Computed values

* Cu2CdSnSe3S [Cm], Ni on Sn's site, in the growth that favours it most: r²SCAN with HSE06 band edges formation energy with Fermi level at valence band top (charge +1) 1.58 eV, formation energy with Fermi level at valence band top (charge 0) 1.11 eV, formation energy with Fermi level at valence band top (charge -1) 1.47 eV, formation energy with Fermi level at valence band top (charge -2) 2.54 eV
* Ga3AlP4 [I-42m], Si on Ga's site, site 2a at 0 0 0, in the growth that favours it most: r²SCAN with HSE06 band edges formation energy with Fermi level at valence band top (charge +1) -1.00 eV, formation energy with Fermi level at valence band top (charge 0) 1.24 eV, formation energy with Fermi level at valence band top (charge -1) 3.71 eV
* orthorhombic Se3 Y2 [Fddd], F_{Se}, Wyckoff position 32h (0.12, 0.37, 0.21), at the chemical potential limit most favourable to the defect: r²SCAN+rVV10 with HSE06 band edges formation energy with Fermi level at valence band top (charge +1) -0.52 eV, formation energy with Fermi level at valence band top (charge 0) 1.53 eV
* CuScHfS4 [Imma], S vacancy, site 8i at 0.24 0.25 0.01, in the growth that favours it most: r²SCAN with HSE06 band edges (remark: further charges may be stable) formation energy with Fermi level at valence band top (charge +2) 0.39 eV, formation energy with Fermi level at valence band top (charge +1) 1.26 eV, formation energy with Fermi level at valence band top (charge 0) 2.16 eV